Calculated properties

crystal; space group; theory; remark; result
Ge1 O2; Ama2, orthorhombic; LDA; -; cell volume (Z = 8) 365.0 Å³
Br6 Ca1 Mn1 Tl2; R-3, rhombohedral; r2SCAN+U+rVV10; -; "cell volume (hexagonal axes) 940.2 Å³; number of atoms in the cell 30; volume per atom 31.34 Å³"
S1 Se2 Te1 Ti2; Cm, monoclinic; vdW-DF-C09; -; "unit cell volume 262.5 Å³; number of atoms in the cell 12"
Co2 Ni1 Si6; P-3m1, trigonal; GGA-PBEsol; -; "conventional cell volume 113.0 Å³; number of formula units Z 1"
β-cristobalite SiO2; I-42d, tetragonal; SevenNet-0 (machine-learned potential); -; cell volume V (Z = 4) 188.7 Å³
C6 Nb7 Zn2; R-3m, rhombohedral; GGA-PBEsol; -; "unit-cell volume (hexagonal axes) 563.4 Å³; number of formula units Z 3"
K1 Sb1 Zn1; P63/mmc, hexagonal; r2SCAN+rVV10; -; volume of the conventional unit cell (Z = 2) 182.5 Å³
Pt1 Te1; R-3m, rhombohedral; rev-vdW-DF2; -; "volume of the unit cell (hexagonal axes) 288.1 Å³; number of formula units Z 6"
Y4ON; F222; GGA-PBEsol; -; "cell volume V 473.1 Å³; number of formula units Z 4; volume per atom 19.71 Å³"
brownmillerite Ba2In2O5; -; r²SCAN; -; "unit-cell volume 613.4 Å³; number of atoms in the cell 36; volume per atom 17.04 Å³"
K1 O2 Sb1; C2/c, monoclinic; LDA; -; "unit cell volume 273.8 Å³; number of formula units Z 4"
Bi1 Br1 O4 Sc2; P4/mmm, tetragonal; GGA-PBE; -; "volume of the unit cell (Z = 1) 150.3 Å³; volume per atom 18.79 Å³"
Al4 Ir3 Pt1 Y2; P-4m2, tetragonal; r²SCAN; -; "volume of the conventional unit cell 178.5 Å³; number of formula units Z 1"
β-CuCNS; R3m, rhombohedral; r²SCAN; -; "volume of the unit cell (hexagonal axes, 12 atoms) 203.3 Å³; volume per atom 16.94 Å³"
In2 S1 Se1; Pmn21, orthorhombic; PET-OMat-S+D3(BJ) (machine-learned potential); doubtful: it relaxed to a cell whose proportions differ from the given one's by over 8%; "unit cell volume 195.9 Å³; number of formula units Z 2"
TiNbRh4; F-43m; MACE-MPA-0 (machine-learned potential); -; volume of the conventional unit cell (Z = 4) 372.1 Å³
S2 Zr1; Pca21, orthorhombic; GGA-PBE; -; unit cell volume (Z = 4) 243.6 Å³
Ga2 P1 Sb1; P-4m2, tetragonal; PBE+D4; -; "conventional cell volume 96.99 Å³; number of formula units Z 1"
Mg2Pd; P6222; PET-OMat-S (machine-learned potential); -; "volume of the unit cell 346.4 Å³; number of formula units Z 6"
hydrophilite (CaCl2); -; PET-MAD (a learned potential that was trained on r2SCAN), at its own relaxed structure and not DFT's; -; "unit cell volume 168.7 Å³; number of formula units Z 2; volume per atom 28.12 Å³"
Mn2 O6 Sn1 Ti1; R3, rhombohedral; SevenNet-l3i5 (machine-learned potential); -; "volume of the conventional unit cell (hexagonal axes, Z = 3) 356.8 Å³; volume per atom 11.89 Å³"
SnSi2C3; Cmc21; r²SCAN; -; "unit cell volume 286.6 Å³; number of formula units Z 4"
GeSi3O8; P3m1; r2SCAN+rVV10; -; "unit-cell volume 212.7 Å³; number of formula units Z 1"
Ti2AlN MAX phase; -; PET-OMAD-S (machine-learned potential); -; "volume of the unit cell (8 atoms) 102.8 Å³; volume per atom 12.85 Å³"